triclinic Ba2Ta5Nb10O32 [#2] by r²SCAN -> volume of the unit cell 625.7 Å³, number of formula units Z 1
Ba2MgPd4Bi3 [P-4m2] by r2SCAN+rVV10 -> volume of the unit cell 252.2 Å³, number of formula units Z 1, volume per atom 25.22 Å³
trigonal W3SiN5 [#162] by r²SCAN -> volume of the unit cell 567.0 Å³, number of formula units Z 6
rhombohedral ScTi2B2N2 [#166] by GGA-PBE -> volume of the unit cell (hexagonal axes) 202.0 Å³, number of atoms in the cell 21
cubic Sr2CoTaO6 [#225] by r²SCAN -> volume of the unit cell (40 atoms) 468.4 Å³
monoclinic Hf4MoC5 [#12] by r²SCAN -> volume of the unit cell 239.4 Å³, number of formula units Z 2, volume per atom 11.97 Å³
monoclinic sodium orthoniobate (Na3NbO4) [#13] by r²SCAN -> volume of the unit cell (Z = 2) 192.5 Å³, volume per atom 12.03 Å³
orthorhombic Ga2Al2As3Sb [#35] by LDA -> volume of the unit cell 379.8 Å³, number of formula units Z 2